Crystal	Symmetry	Functional	Lowest optical phonon at the zone centre (negative if imaginary) [cm⁻¹]
monoclinic NiPtS4	C2/m, monoclinic	rVV10	126.2